Calculated properties

Calculations on Cs2PaO2F5 (C2/c, #15) with r2SCAN+rVV10 yield a volume of 18.4 Å³/atom.